Simulation summary

Compound, Space group, Theory, Result
IrCoGe2, P21, PET-OMat-S (machine-learned potential), unit cell volume (8 atoms) 113.2 Å³
orthorhombic GePd2, Pnma, PBE, unit cell volume (Z = 4) 186.7 Å³
monoclinic CaMoN3, C2/m, r²SCAN, unit cell volume 279.2 Å³; number of atoms in the cell 20
orthorhombic Al3As2Sb, Imm2, PET-OMat-S (machine-learned potential), unit cell volume 307.4 Å³; number of formula units Z 2
rhombohedral ordered YSc0.5Al0.5N2, R3m, PBEsol, "unit cell volume (hexagonal axes, 24 atoms) 288.3 Å³"
zinc-blende MgTe, -, AFQMC, unit cell volume 266.9 Å³; number of atoms in the cell 8; volume per atom 33.37 Å³
trigonal ordered NbSe0.5S1.5, P-3m1, GFN1-xTB (tight binding), unit cell volume 188.0 Å³; number of atoms in the cell 12
tetragonal AgCu2Pd3, P4/mmm, r2SCAN+SOC, unit cell volume 85.19 Å³; number of atoms in the cell 6; volume per atom 14.20 Å³
tetragonal Ba4In2Se5Te2, P4/mbm, r2SCAN+rVV10, unit cell volume 839.5 Å³; number of atoms in the cell 26
hexagonal KSiTl, P-6m2, PBEsol, unit cell volume (Z = 1) 94.54 Å³
IrTaO4, Cmmm, r²SCAN, unit cell volume 135.5 Å³; number of atoms in the cell 12; volume per atom 11.29 Å³
cubic H6IrLiSr, F-43m, LDA, unit cell volume (Z = 4) 365.8 Å³